PBEsol+SOC predicts that Se incorporated on the Br sublattice in BeCsBr3 (R3m, rhombohedral) (1 out of 27) has a net spin moment of the cell of 0.977 μB, a largest spin moment on one atom of 0.463 μB and a largest orbital moment on one atom, in size of 0.180 μB.

BLYP gives Ga incorporated on the Sn sublattice in a sheet of SnSe (1 out of 18) (remark: doubtful) a net spin moment of the cell of 0.486 μB and a largest spin moment on one atom of 0.106 μB.

r²SCAN predicts that Ti substituting for In (site 1 of 3) in ScIn3S6 (R3) (1 in 12) has a net spin moment of the cell of 1 μB and a largest spin moment on one atom of 0.708 μB.

DFT-LDA gives Pb incorporated on the Ga sublattice in Ga2Te5 (I4/m, tetragonal) (1 out of 16) (remark: doubtful) a net spin moment of the cell of 0.002 μB and a largest spin moment on one atom of 0.000 μB.